| compound | space group | system | theory | result |
|---|---|---|---|---|
| Mg3BN3 | P4/mmm | O on N's site, site 1c at 0.5 0.5 0 | r2SCAN with HSE06 band edges | transition level ε(+1/0) measured from the VBM 1.24 eV; transition level ε(+1/0) measured down from the CBM 0.02 eV |
| marcasite iron ditelluride | No. 58 | As dopant on a Te site | r2SCAN with HSE06 band edges | transition level ε(0/-1) measured from the VBM 0.01 eV; transition level ε(0/-1) measured down from the CBM 1.08 eV |